r2SCAN meta-GGA gives intermetallic BaEu (space group #129) an enthalpy of formation of 0.0 eV/atom.
r2SCAN meta-GGA gives a dilute substitutional Y impurity at the vanadium site (Y$_{V}$) in vanadium boride (V$_{3}$B$_{2}$) (space group #127) (remark: with a chemical potential of -0.31 eV for the replaced atom) a ΔH$_{sol}$ (elemental solute reference) of 4.58 eV.
HSE06 + spin-orbit coupling gives strontium zinc phosphide (SrZn$_{2}$P$_{2}$) (space group #164) an intrinsic Seebeck coefficient along the a axis at 900 K of -262 uV/K and an intrinsic Seebeck coefficient along the c axis at 900 K of 561 uV/K.
r2SCAN meta-GGA predicts that intermetallic Y$_{2}$Th (space group #166) has a reflectance dip wavelength of 700 nm and a reflectivity at the dip of 60 %.
r2SCAN meta-GGA gives intermetallic HfCu$_{4}$In (space group #216) an avg. Bader vol. (Hf) of 14.6 Å^3, an avg. Bader vol. (Cu) of 13.3 Å^3 and an avg. Bader vol. (In) of 18.2 Å^3.
r2SCAN meta-GGA gives intermetallic Ti$_{2}$IrAl$_{2}$ (space group #2) a volume of 15 Å³ per atom.
r2SCAN meta-GGA gives zirconium gold oxide (Zr$_{2}$AuO) (space group #63) an O-site V$_{zz}$ of 1.80 ×10²¹ V/m², an EFG asymmetry (O) of 0.34, an absolute value of eQV_zz/h at the oxygen nucleus of 1.12 MHz and a highest NQR transition frequency for O of 0.328 MHz.
r2SCAN with HSE06 band edges predicts that a substitutional Sn impurity at the In site (Sn$_{In}$) in barium indium oxide (Ba$_{3}$In$_{2}$O$_{6}$) (space group #139) (at the chemical potential limit most favorable to the defect) has a midgap formation energy of -0.47 eV.